Calculated properties

Q: What does rVV10 give for trigonal AlSiS3 [P-31m, No. 162]?
A: The calculated smallest direct gap is 2.325 eV.

Task: estimate the LDA result for trigonal Al2GaScN4 [P3m1, No. 156] (+1% uniaxial deformation along [0001]).
Answer: calculated smallest direct gap 2.984 eV

Task: estimate the HSE06 result for tetragonal CdBeO2 [I-42d, No. 122] (+2% uniaxial deformation along [100]).
Answer: calculated smallest direct gap 2.963 eV

Task: estimate the PBEsol result for Ag2HgSiS4 [Pmn21] (-4.5% biaxial strain in the (001) plane, other dimensions held).
Answer: calculated smallest direct gap 0.719 eV

Task: estimate the DD-RSH-CAM result for MgO [Pm-3m] (at 8 GPa).
Answer: calculated smallest direct gap 7.550 eV
When MgO (magnesia, Fm-3m) at ambient pressure is measured, the band gap is 7.8 eV.

Q: What does HISS give for RbLiTeCl6 [P312]?
A: The calculated smallest direct gap is 4.283 eV, the shear modulus (Hill average) is 5.84 GPa, the Young's modulus (Hill average) is 15.25 GPa, the elastic constant C11 is 24.66 GPa, the elastic constant C12 is 10.68 GPa and the elastic constant C13 is 8.59 GPa.

Task: estimate the TPSS result for MgHg2BeTe4 [P-4m2].
Answer: calculated smallest direct gap 0.811 eV

Task: estimate the PBEsol result for rhombohedral BSiPN4 [R3, No. 146] (+4.5% (10-10) biaxial strain).
Answer: calculated smallest direct gap 4.130 eV